Computed values

r²SCAN run on Rb2GeH2 (#2), wavelength: 555, thickness: 200 finished: redness a* = -1, yellowness b* = -1, chroma C* = 1, share of sunlight that a flat surface absorbs = 73 %, width of the hyperbolic range of photon energy = 0.20 eV